We ran PET-OMAD-S (machine-learned potential) on Al4As3Sb (#25) (-0.5% biaxial strain in the (001) plane) and found that its elastic strain energy is 0.340 meV/atom and its average in-plane stress (tensile positive) is -0.451 GPa.
We ran r²SCAN on MgV4S8 (F-43m) and found that its average Mg Bader charge is 1.67 e, its average V Bader charge is 1.57 e and its average S Bader charge is -0.99 e.
When ZnSnO2 (#12) is calculated with r²SCAN, the ΔH_f is -1.39 eV/atom.
When ZrTa2MoS8 (Pmm2) is calculated with SCAN+rVV10 (remark: doubtful: a missing or small moment may come from starting with too little spin, or none), the density of states N(E) averaged over approximately E_F ± 0.4 eV is 0.480 states/eV per atom and the max. atomic spin moment m_s is 0.000 Bohr magnetons.
We ran r²SCAN on MgRhTeO6 (#163) and found that its average Mg Bader charge is 1.79 e, its average Rh Bader charge is 1.64 e, its average Te Bader charge is 3.37 e and its average O Bader charge is -1.13 e.
When LiTaIrAl (#216) (+4.5% biaxial strain in the (001) plane, other dimensions held) is calculated with PBEsol, the minimum optical phonon frequency ω_min at the Γ point (imaginary modes negative) is 135.1 cm^-1.
We ran mBEEF on ZrPdIn5 (#123) (remark: doubtful: it includes the strain energy of another functional's geometry) and found that its ΔH_f is -0.38 eV/atom.
When a-AlCaSrOxNy (Al:Ca:Sr = 78:14:8, O:N = 63:37) is calculated with r²SCAN (remark: a learned potential made the glass), the ε_s is 10.322.
We ran r²SCAN on Y3Rh2Au (P4/mmm) and found that its ħω_p (intraband, unscreened) is 5.24 eV, its minimum unscreened plasma energy over polarizations is 5.18 eV, its ħω of the lowest plasmon is 11.49 eV, its plasmonic figure of merit −ε′/ε″ at 633 nm is 0.66, its α_s (opaque sample) is 39 % and its daylight transmittance of a 10 nm film is 49 %.
We ran r²SCAN on ThNiAl (P-62m) and found that its aluminum 3p occupation number per atom is 2.2 and its band center ε_3p − E_F of occupied Al states is -2.60 eV.
When a BaZnO2(10-10) (P3_121)/NbO2(100) (I4_1/a) stack is calculated with r2SCAN+rVV10, the work of separation per unit area is 2.01 J m-2, the shortest film–substrate distance is 1.93 Å and the interfacial dipole is -1.18 eV.
We ran r2SCAN+rVV10 on RbNa2LaCl6 (R3) and found that its rubidium 4p occupation number per atom is 6.0, its band center ε_4p − E_VBM of occupied Rb states is -8.12 eV, its lanthanum 5d occupation number per atom is 1.5, its lanthanum 4f occupation number per atom is 0.2, its band center ε_4f − E_VBM of occupied La states is -0.59 eV and its chlorine 3p occupation number per atom is 5.6.